DFT results

r2SCAN+U predicts that MgMnF4 (Cmmm, No. 65) has a distance to the convex hull of 13 meV/atom and a density of 3.57 g/cm3.